Computed values

Calculations on rhombohedral CrLuO6Sr3 [No. 167] with r²SCAN+U yield an energy separation to the next valence band of the same spin of 0.00 eV. Calculations on monoclinic Ba2CaCr2CuF14 [No. 15] with r²SCAN+U yield an energy separation to the next valence band of the same spin of 0.00 eV and a separation of the valence-band edges of the two spin channels of 0.97 eV. Calculations on monoclinic Se6Tl3UY2 [No. 12] with r²SCAN+rVV10 yield an energy separation to the next valence band of the same spin of 0.00 eV. With DFT (r2SCAN), we obtain for rhombohedral KCmO2 [No. 166] an energy separation to the next valence band of the same spin of 0.07 eV. Calculations on trigonal O8PuRb3V2 [No. 164] with DFT (r2SCAN) yield an energy separation to the next valence band of the same spin of 0.02 eV and a separation of the valence-band edges of the two spin channels of 2.96 eV. With DFT (r2SCAN), we obtain for tetragonal Ba8CuO24W3Y4 [No. 139] an energy separation to the next valence band of the same spin of 0.53 eV. Calculations on rhombohedral Ca2CoO6W [No. 146] with r²SCAN+U yield an energy separation to the next valence band of the same spin of 0.12 eV. Calculations on cubic Mg3MnO4 [No. 221] with r²SCAN+U yield an energy separation to the next valence band of the same spin of 0.00 eV.